Calculated properties

* Au4CuMg3 [P4/mmm]: r²SCAN energy above hull 13 meV/atom, cohesive energy 3.31 eV/atom, states at Fermi level 0.27 per eV per atom, unenhanced Sommerfeld coefficient 5.04 mJ/(mol K²), density 11.5 g/cm³, formation energy with spin-orbit coupling -0.481 eV/atom
* Al2Mn [Fd-3m]: r²SCAN energy above hull 73 meV/atom, cohesive energy 3.66 eV/atom, states at Fermi level 0.43 per eV per atom, unenhanced Sommerfeld coefficient 3.03 mJ/(mol K²), density 4.09 g/cm³
* Mg3Ag2Ga3 [Cmcm]: r²SCAN energy above hull 53 meV/atom, cohesive energy 2.54 eV/atom, states at Fermi level 0.33 per eV per atom, unenhanced Sommerfeld coefficient 6.24 mJ/(mol K²), density 5.47 g/cm³
* PdCoY3 [C2/m]: r²SCAN energy above hull 96 meV/atom, cohesive energy 4.56 eV/atom, states at Fermi level 0.96 per eV per atom, unenhanced Sommerfeld coefficient 11.35 mJ/(mol K²), density 6.08 g/cm³
* Ca2Ni4InSi3 [P-4m2]: r²SCAN energy above hull 108 meV/atom, cohesive energy 4.43 eV/atom, states at Fermi level 0.58 per eV per atom, unenhanced Sommerfeld coefficient 13.7 mJ/(mol K²), density 5.31 g/cm³
* Sc2Nb4Ga3C3 [C2/c]: r²SCAN energy above hull 0.0 meV/atom, cohesive energy 6.12 eV/atom, states at Fermi level 0.55 per eV per atom, unenhanced Sommerfeld coefficient 15.6 mJ/(mol K²), density 6.46 g/cm³
* Rh2AuGe4 [R-3m]: r²SCAN energy above hull 93 meV/atom, cohesive energy 4.49 eV/atom, states at Fermi level 0.41 per eV per atom, unenhanced Sommerfeld coefficient 6.72 mJ/(mol K²), density 9.52 g/cm³, formation energy with spin-orbit coupling -0.235 eV/atom
* RhRuSb6 [C2/m]: r2SCAN+rVV10 energy above hull 34 meV/atom, cohesive energy 3.96 eV/atom, states at Fermi level 0.43 per eV per atom, unenhanced Sommerfeld coefficient 8.16 mJ/(mol K²), density 7.77 g/cm³, formation energy with spin-orbit coupling -0.293 eV/atom
* CoNb2 [I4/mcm]: r²SCAN energy above hull 0.0 meV/atom, cohesive energy 5.96 eV/atom, states at Fermi level 0.83 per eV per atom, unenhanced Sommerfeld coefficient 5.85 mJ/(mol K²), density 8.80 g/cm³
* Mn2AcH6 [P6/mmm]: r²SCAN energy above hull 0.0 meV/atom, cohesive energy 3.05 eV/atom, states at Fermi level 0.32 per eV per atom, unenhanced Sommerfeld coefficient 6.84 mJ/(mol K²), density 6.31 g/cm³, formation energy with spin-orbit coupling -0.379 eV/atom
* Cu3Co2Zr3 [P-62m]: r²SCAN energy above hull 116 meV/atom, cohesive energy 4.91 eV/atom, states at Fermi level 0.76 per eV per atom, unenhanced Sommerfeld coefficient 14.40 mJ/(mol K²), density 7.71 g/cm³
* Pd5Ti [Cmmm]: r²SCAN energy above hull 0.0 meV/atom, cohesive energy 4.69 eV/atom, states at Fermi level 0.47 per eV per atom, unenhanced Sommerfeld coefficient 6.60 mJ/(mol K²), density 10.81 g/cm³
* Ta2MnTe6 [C2/m]: r2SCAN+rVV10 energy above hull 21 meV/atom, cohesive energy 4.31 eV/atom, states at Fermi level 0.41 per eV per atom, unenhanced Sommerfeld coefficient 8.64 mJ/(mol K²), density 8.17 g/cm³, formation energy with spin-orbit coupling -0.405 eV/atom
* AgPtCa6Sr2 [Fm-3m]: r²SCAN energy above hull 37 meV/atom, cohesive energy 2.76 eV/atom, states at Fermi level 0.61 per eV per atom, unenhanced Sommerfeld coefficient 14.5 mJ/(mol K²), density 3.01 g/cm³, formation energy with spin-orbit coupling -0.284 eV/atom
* In2Ni3Ti2 [R-3m]: r²SCAN energy above hull 71 meV/atom, cohesive energy 4.34 eV/atom, states at Fermi level 0.42 per eV per atom, unenhanced Sommerfeld coefficient 6.93 mJ/(mol K²), density 7.59 g/cm³
* Co2Hf2Si [Cmmm]: r²SCAN energy above hull 261 meV/atom, cohesive energy 5.76 eV/atom, states at Fermi level 0.68 per eV per atom, unenhanced Sommerfeld coefficient 8.05 mJ/(mol K²), density 10.73 g/cm³, formation energy with spin-orbit coupling -0.392 eV/atom